Computed values

Crystal & Space group & Theory & Remark & Formation energy per atom [eV per atom] \\
\hline
PuAg3F8 & C2/m & r²SCAN & - & -2.35 \\
Pt4Ni5 & C2/m & SevenNet-l3i5 (machine-learned potential) & - & -0.08 \\
Ta2Zr2CN & P2/m & HSE06 & - & -0.99 \\
Zn2C & P63/mmc & r²SCAN & - & 0.89 \\
SnInRhSr & R3m & r²SCAN & - & -0.56 \\
In4P2AsSb & I-42m & PET-OMAD-S (machine-learned potential) & - & -0.14 \\
Al6VTa & Cmmm & BEEF-vdW & doubtful: it includes the strain energy of another functional's geometry & -0.31 \\
InScY2N & P4/mmm & r²SCAN & - & -1.19 \\